First-principles data

Calculations on Co1 O14 S2 Sm2 Te2 [P-1, triclinic] with r2SCAN+U yield a lattice vibrational entropy at 50 K of 40 J/(mol K), a lattice vibrational entropy at 100 K of 128 J/(mol K), a lattice vibrational entropy at 200 K of 296 J/(mol K), a lattice vibrational entropy at 298 K of 430 J/(mol K), a lattice vibrational entropy at 600 K of 724 J/(mol K) and a lattice vibrational entropy at 1000 K of 972 J/(mol K). With r2SCAN+rVV10, we obtain for Hg1 Rb2 Sn1 Te4 [I-42m, tetragonal] a lattice vibrational entropy at 50 K of 96.8 J/(mol K), a lattice vibrational entropy at 100 K of 201.6 J/(mol K), a lattice vibrational entropy at 200 K of 328.8 J/(mol K), a lattice vibrational entropy at 298 K of 406.4 J/(mol K), a lattice vibrational entropy at 600 K of 544.0 J/(mol K) and a lattice vibrational entropy at 1000 K of 646.4 J/(mol K). Calculations on Al1 Ge1 Na1 [P4/nmm, tetragonal] with DFT (r2SCAN) yield a lattice vibrational entropy at 50 K of 8.1 J/(mol K), a lattice vibrational entropy at 100 K of 30.0 J/(mol K), a lattice vibrational entropy at 200 K of 68.7 J/(mol K), a lattice vibrational entropy at 298 K of 95.7 J/(mol K), a lattice vibrational entropy at 600 K of 145.8 J/(mol K) and a lattice vibrational entropy at 1000 K of 183.6 J/(mol K). Calculations on O6 Sc1 V2 [Cm, monoclinic] with r2SCAN+U yield a lattice vibrational entropy at 50 K of 9.9 J/(mol K), a lattice vibrational entropy at 100 K of 39.6 J/(mol K), a lattice vibrational entropy at 200 K of 106.2 J/(mol K), a lattice vibrational entropy at 298 K of 164.7 J/(mol K), a lattice vibrational entropy at 600 K of 295.2 J/(mol K) and a lattice vibrational entropy at 1000 K of 402.3 J/(mol K).